Simulation summary

V6O in P-31m was studied in HSE06, where its mean density of states in a window of roughly ±0.2 eV centred on EF equals 0.931 states/eV per atom.
TaSn2S3Te2Se in Cm was studied in rev-vdW-DF2 (remark: doubtful), where its mean density of states in a window of roughly ±0.2 eV centred on EF equals 0.359 states/eV per atom.
GeSc2HfO6 in P-6m2 was studied in LDA, where its mean density of states in a window of roughly ±0.2 eV centred on EF equals 0.163 states/eV per atom.
Sb4SeTe5 in C2/m was studied in r2SCAN+SOC, where its mean density of states in a window of roughly ±0.2 eV centred on EF equals 0.222 states/eV per atom.
IrPt3 in Pm-3m was studied in r2SCAN, where its mean density of states in a window of roughly ±0.2 eV centred on EF equals 1.434 states/eV per atom, its orientationally averaged unscreened plasma frequency equals 8.253 eV and its orientationally averaged ρλ figure of merit equals 4.171 10⁻¹⁶ Ω m².
Ti2Co in I4/mcm was studied in LDA, where its mean density of states in a window of roughly ±0.2 eV centred on EF equals 1.307 states/eV per atom.
Within HSE06, the (110) surface of CaZr4Zn5 in P4/mmm (9.5 Å film) is found to have a mean density of states in a window of roughly ±0.2 eV centred on EF of 0.549 states/eV per atom.
PbGe9 in I-4m2 was studied in r2SCAN+rVV10, where its mean density of states in a window of roughly ±0.2 eV centred on EF equals 0.039 states/eV per atom.
Nb2RhSi2 in P4/mbm was studied in r2SCAN, where its mean density of states in a window of roughly ±0.2 eV centred on EF equals 0.589 states/eV per atom.
KAu2PO4 in I-42m was studied in LAK, where its mean density of states in a window of roughly ±0.2 eV centred on EF equals 0.049 states/eV per atom.
Within r2SCAN, ZnRhSi2 in P4/nmm (+4.5% uniaxial strain along [010]) is found to have a mean density of states in a window of roughly ±0.2 eV centred on EF of 0.281 states/eV per atom and a σ (uniaxial, tension positive) of 4.537 GPa.
Within vdW-DF2, Hg4OTe3 in P3m1 is found to have a mean density of states in a window of roughly ±0.2 eV centred on EF of 0.234 states/eV per atom.
Within MS2, Heusler YPd2In is found to have a mean density of states in a window of roughly ±0.2 eV centred on EF of 0.488 states/eV per atom and a mean carrier speed at the Fermi energy of 6.957 10⁵ m/s.
Within HSE12s, HfNb2Mo3 in Amm2 is found to have a mean density of states in a window of roughly ±0.2 eV centred on EF of 0.765 states/eV per atom.
Ni2B in I4/mcm was studied in LDA, where its mean density of states in a window of roughly ±0.2 eV centred on EF equals 0.611 states/eV per atom.
Ag7Ge in Fm-3m was studied in r2SCAN, where its mean density of states in a window of roughly ±0.2 eV centred on EF equals 0.260 states/eV per atom.